Computed values

orthorhombic NiPd6Ga (Cmmm, No. 65) was studied in r²SCAN, where its d ln M/d ln V equals 0.79 and its bulk modulus B equals 167 GPa. An O monovacancy (V_O) in tetragonal Sr2MgMoO6 (I4/m, No. 87) (8h site at (0.22, 0.29, 0)) was studied in r²SCAN with HSE06 band edges (remark: further charges may be stable), where its double donor level (+2/+1) above Ev equals 2.56 eV and its double donor level (+2/+1) below Ec equals 0.98 eV. Within r²SCAN, cubic Rb3GaH6 (Fm-3m, No. 225) (remark: doubtful) is found to have a direction-averaged hole mass mh (harmonic mean) of 1.738 m_0. tetragonal Fe2Pd9Te (P4/mmm, No. 123) was studied in r²SCAN, where its E_f equals -0.16 eV/atom. Within r²SCAN with HSE06 band edges, a native N interstitial (N_i) in monoclinic Ca3AlN3 (P2_1/c, No. 14) (remark: further charges may be stable) is found to have a luminescence band width at 300 K for capture of an electron by the defect with charge 0 of 0.64 eV. Within r²SCAN+rVV10, Cr(110) on Mg-ended KMgF3(001) (cubic perovskite structure) is found to have an interlayer distance at the interface of 2.40 Å. Negative charge carriers (e⁻) in MgSc2S4 thiospinel was studied in HSE06 + spin-orbit coupling, where its thermopower at 300 K for a doping level of 1e+18 cm⁻³ equals -415 uV/K, its thermopower at 300 K for a doping level of 1e+19 cm⁻³ equals -225 uV/K, its thermopower at 300 K for a doping level of 1e+20 cm⁻³ equals -89 uV/K and its thermopower at 300 K for a doping level of 1e+21 cm⁻³ equals -45 uV/K. BaAgRhF6 (P312) was studied in r²SCAN, where its energy above the convex hull equals 59 meV per atom, its E_coh per atom equals 4.20 eV/atom and its crystal density equals 4.87 g/cm^3.